First-principles data

crystal & space group & method & cell volume [Å³] & number of atoms in the cell \\
\hline
YMg14Ga & P-6m2 & r2SCAN meta-GGA & 365.9 & 16 \\